Computed values

formula, space group, system, method, remark, result
cubic ZnS (110) on ZnGeP2 (110), -, -, r2SCAN+rVV10 with HSE06 band edges, not checked against measurements, valence offset (film less substrate) -1.23 eV; conduction offset (film less substrate) 0.30 eV
triclinic AuAg5Se3, P-1, -, r2SCAN meta-GGA, -, nearest neighbours (Au–Se) 2.54 Å; nearest neighbours (Ag–Se) 2.62 Å
TiCrSi4C6, Pmm2, -, DFT (PBEsol), -, lowest optical phonon at the zone centre (negative if imaginary) 112.8 cm⁻¹
tetragonal HfGeO4, I41/amd, holes in the valence band, HSE06 + SOC, -, Seebeck coefficient at 900 K (doping 1e+18 per cm³) 861 μV/K; Seebeck coefficient at 900 K (doping 1e+19 per cm³) 663 μV/K; Seebeck coefficient at 900 K (doping 1e+20 per cm³) 464 μV/K; Seebeck coefficient at 900 K (doping 1e+21 per cm³) 268 μV/K
tetragonal BiOCl, P4/nmm, vanadium dopant on a Bi site, r2SCAN+rVV10 with HSE06 band edges, -, zero phonon line (electron capture at charge +1) 1.86 eV; relaxation energy (electron capture at charge +1) 1.01 eV; mean phonon energy (electron capture at charge +1) 49 meV; emission peak if radiative (electron capture at charge +1) 0.85 eV; emission width at 300 K (electron capture at charge +1) 0.61 eV
"Si–C–O–H glass (56 at.% Si, 31 at.% C, 6 at.% O and 7 at.% H, density 2.171 g/cm³)", -, -, r2SCAN+rVV10, a learned potential made the glass; this method failed its lab check; its conductivities tend to be low, Allen-Feldman thermal conductivity (600 K) 0.761 W/(m K)
tetragonal Pb2Ru2Sr, I4/mmm, -, PBEsol+DMFT, -, largest lasting moment of a d shell in the paramagnet 0.162 μB; largest instantaneous moment of a d shell 1.484 μB; mass enhancement of the quasiparticles 1.209
Mg2C3, Pnnm, at 12 GPa, HSE06 hybrid DFT, -, onset of strong absorption (10 per μm) 3.939 eV; reflectance at 589 nm 17.64 %; refractive index at 589 nm 2.448; extinction coefficient at 589 nm 0.000; refractive index at 193 nm 1.781; extinction coefficient at 193 nm 1.673
orthorhombic SrP8N14, Cmcm, -, r2SCAN meta-GGA, -, vibrational free energy (50 K) 115 meV/atom; vibrational free energy (100 K) 115 meV/atom; vibrational free energy (200 K) 110 meV/atom; vibrational free energy (298 K) 102 meV/atom; vibrational free energy (600 K) 48 meV/atom; vibrational free energy (1000 K) -72 meV/atom
tetragonal BiGa2Rh5Y2, P4/mbm, -, r2SCAN meta-GGA, -, field gradient Vzz (Y) -5.32 ×10²¹ V/m²; field gradient's asymmetry (Y) 0.30; field gradient Vzz (Ga) -5.54 ×10²¹ V/m²; field gradient's asymmetry (Ga) 0.01; quadrupole coupling size (Ga) 22.9 MHz; highest NQR line (Ga) 11.5 MHz
zirconium-oxygen glass (33.3 at.% Zr and 66.7 at.% O), -, O self-interstitial, HSE06 hybrid DFT, this method missed its lab check; a learned potential made the glass; only 3 of 6 sites gave a value; often inside a band, standard deviation over sites of the vertical level above valence band (charge 0 to +1) 0.04 eV
triclinic C7H9Cl4Hg2NO, P-1, "(010) surface, top layer Hg, then Cl, from the bulk band edges", r2SCAN+rVV10, -, surface ionization energy 7.43 eV
Sr3Au2, R-3, -, r2SCAN meta-GGA, -, resistivity times mean free path along worst axis 42.8 ×10⁻¹⁶ Ω m²
hexagonal Fe3Zr2Si, P63/mmc, "(10-12) surface, top layer Zr, then 2 Fe, Zr and Fe", r2SCAN meta-GGA, -, work function 3.42 eV
orthorhombic HfSrBaS4, Cmmm, +1% (001) biaxial strain, DFT (PBEsol), doubtful, hole mass (harmonic mean over directions) 0.841 m_e
triclinic Mo3Zn2Ag2O12, P1, -, HSE06 hybrid DFT, -, calculated least direct gap 3.90 eV; calculated band gap with spin-orbit coupling 3.83 eV; density 4.92 g/cm³; energy above competing phases 0 meV/atom
L21 MnRu2Ge, -, -, r2SCAN meta-GGA, -, permittivity at 633 nm (ε1) 13; permittivity at 633 nm (ε2) 25
orthorhombic Rh3Ni3Sc2, Pmmm, -, r2SCAN meta-GGA, -, reflectance (450 nm) 58 %; reflectance (550 nm) 56 %; reflectance (633 nm) 53 %; reflectance (650 nm) 53 %
orthorhombic Cs4Ag2PBi, Amm2, "neutral Cs self-interstitial, 32-atom supercell, referenced to the pure elements", HSE06 hybrid DFT, doubtful: it includes the strain energy of another functional's geometry, formation energy 2.32 eV
HgNp(PO4)2, C2/m, -, r2SCAN+U, -, "sizes of spin moments (with spin-orbit coupling, Np) 2.48 μB; net spin moment (with spin-orbit coupling) 2.87 μB per formula unit"
monoclinic CoNiP2O7, C2, -, r2SCAN+U, -, "rms displacement at 298 K (Ni, a) 0.091 Å; rms displacement at 298 K (Ni, b) 0.069 Å; rms displacement at 298 K (Ni, c) 0.080 Å; rms displacement at 298 K (Co, a) 0.104 Å; rms displacement at 298 K (Co, b) 0.070 Å; rms displacement at 298 K (Co, c) 0.111 Å"
monoclinic Al5As4Sb, Cm, "Si dopant on an As site (site 2 of 2), substitution level 1/12", r2SCAN meta-GGA, doubtful, substitution energy 2.30 eV
orthorhombic ZnCaSrP2, Cmc21, -, r2SCAN meta-GGA, without LO-TO splitting, highest zone-center phonon frequency 299 cm-1
trigonal Zn2Ba2O2TeSe, P3m1, -, r2SCAN meta-GGA, -, electronic permittivity 5.25; ionic permittivity 6.39; refractive index 2.29; birefringence 0.288; reflectance below the gap 0.154; electronic polarisability 27.4 Å³ per formula unit